According to r2SCAN, GdAsSe (P4/nmm) has a unit-cell volume (Z = 2) of 136.7 Å³.
At the r2SCAN level, PtHfCa₄O₈ (P2/m) shows a unit cell volume of 180.2 Å³ and a number of atoms in the cell of 14.
At the MS2 level, Rb₂SiCl₆ (Fm3̄m) shows a cell volume V (36 atoms) of 978.5 Å³.
At the PET-OMat-S (machine-learned potential) level, PtNiS₂ (I4₁22) shows a cell volume of 279.0 Å³ and a number of formula units Z of 4.
At the r2SCAN level, G-phase Al₁₆Co₇Ti₆ shows a unit cell volume (116 atoms) of 1596 Å³ and a volume per atom of 13.76 Å³.
According to r2SCAN, Co5Pd4 (I4/mmm) has a unit cell volume of 231.6 Å³, a number of atoms in the cell of 18 and a volume per atom of 12.87 Å³.
According to PBE, Zn₂CdMgO₄ (Pm) has a cell volume V of 106.8 Å³ and a number of atoms in the cell of 8.
According to r2SCAN, CrTiHf₃N₄ (Cm) has a conventional cell volume of 211.7 Å³ and a number of atoms in the cell of 18.
At the EAM (force field) level, FePdNi (I4mm) shows a volume of the conventional unit cell of 75.48 Å³ and a number of atoms in the cell of 6.
At the MEAM (force field) level, Ni₃CoFe₄ (I4/mmm) shows a unit cell volume of 183.6 Å³ and a number of formula units Z of 2.
According to r2SCAN, CaNi5Pt42 (P-3m1) has a volume of the conventional unit cell (48 atoms) of 723.4 Å³.
According to PET-MAD-S 1.6 (machine-learned potential), Ba2N (R-3m) has a volume of the unit cell (hexagonal axes, 9 atoms) of 307.4 Å³.
According to MACE-MPA-0 (machine-learned potential), HfTiO4 (I41md) has a conventional cell volume (24 atoms) of 280.3 Å³.
At the PBEsol level, GaCu₂AgO₄ (I4̄2m) shows a unit-cell volume of 184.2 Å³ and a number of formula units Z of 2.
At the r2SCAN level, Al₆WNb (P4/mmm) shows a volume of the conventional unit cell (Z = 1) of 122.5 Å³.
At the r2SCAN level, AlGe (Pbca) shows a cell volume V of 323.0 Å³ and a number of formula units Z of 8.
According to MACE-MPA-0 (machine-learned potential), NiPd₂Si₄ (C2/m) has a cell volume (Z = 2) of 209.2 Å³ and a volume per atom of 14.94 Å³.
According to PBEsol, VO (P4/nmm) has a conventional cell volume of 34.79 Å³ and a number of atoms in the cell of 4.
At the r2SCAN level, Cs₂PoO₃ (P6₃) shows a conventional cell volume (12 atoms) of 325.2 Å³.
According to AM05, Ta (Im3̄m) has a volume of the unit cell (2 atoms) of 35.24 Å³.
According to PBEsol, BiPTe (Pnma) has a cell volume V (12 atoms) of 324.3 Å³.
According to r2SCAN, Au₂Pt₃Rb₂ (R3̄m) has a unit-cell volume (hexagonal axes) of 535.5 Å³ and a number of atoms in the cell of 21.
At the MACE-MPA-0 (machine-learned potential) level, W₅Ta₃ (R32) shows a volume of the unit cell (hexagonal axes, 24 atoms) of 406.1 Å³.
According to PET-OMat-S (machine-learned potential), Ga₂CdHf (P4/mmm) has a unit cell volume of 73.96 Å³ and a number of formula units Z of 1.